Simulation summary

formula  space group  functional  remark  result
CuCr2S4  Fd-3m  DFT-PBE  -  magnetic moment 5.05 μB/formula unit
hexagonal SmCuSi  P63/mmc  DFT-r2SCAN  another spin order may be lower  magnetic moment 5.50 μB/formula unit
hexagonal NaAlSi2C3  P63/mmc  r²SCAN+rVV10  -  total magnetization per formula unit 0.00 Bohr magnetons
RbAuO2  Cmcm  r²SCAN+rVV10  -  net moment per formula unit 0.00 μB
triclinic Na8Sr3MgNi4F24  P1  r²SCAN+U  the magnetic order is undecided  net magnetic moment 8.0 μB per formula unit
orthorhombic Cs2GeTe3  Cmc21  r²SCAN+rVV10  -  magnetic moment per formula unit 0.00 μB
Co4PtNi  P-6m2  HSEsol  another spin order may be lower  magnetic moment per formula unit 9.24 μB
monoclinic Re3Fe2Co3  Pm  DFT-PBEsol  -  net magnetic moment 0.00 μB per formula unit
orthorhombic NaMnCl4  Cmmm  PW91  another spin order may be lower  total magnetic moment 4.00 μB per formula unit
tetragonal manganese(II) fluoride (MnF2)  P4/nbm  B3LYP  -  total magnetic moment per formula unit 0.00 μB
orthorhombic Ni3Cu  Pmm2  DFT-r2SCAN  -  net moment 1.9 μB/formula unit
monoclinic Li2SiS3  Cc  DFT-PBEsol  -  net magnetic moment 0.00 μB per formula unit
orthorhombic MnPtFe4  Cmmm  HISS  another spin order may be lower  total spin moment 16.71 μB/formula unit
HoCsSe2  R-3m  PBEsol+SOC  another spin order may be lower  net magnetic moment 3.86 μB per formula unit
orthorhombic Rb2NiS2  Immm  DFT-r2SCAN  -  magnetic moment per formula unit 0.00 μB
tetragonal VWO5  P4/n  r²SCAN+U  -  total spin moment 0.00 μB/formula unit
orthorhombic NbNi3Se5  Pnma  r²SCAN+rVV10  -  magnetic moment 0.00 μB per formula unit
tetragonal CaRuBN  P4/nmm  DFT-r2SCAN  -  magnetic moment 0.57 μB/formula unit
Li2Sc3P3S  R3m  DFT-r2SCAN  -  magnetic moment 0.00 μB per formula unit
monoclinic PtNi7  C2/m  DFT-PBEsol  another spin order may be lower  total spin moment per formula unit 4.79 μB
monoclinic LiEu2Si3  C2/m  DFT-r2SCAN  -  net magnetic moment 0.00 μB/formula unit
rutile vanadium dioxide  P42/mnm  DFT-PBEsol  -  total magnetization 0.99 μB per formula unit
tetragonal Tl2CdGeSe4  I-42m  r²SCAN+rVV10  -  total magnetization 0.00 μB per formula unit
tetragonal LuThBi  P4/nmm  r²SCAN+rVV10  the magnetic order is undecided  net magnetic moment 0.34 μB per formula unit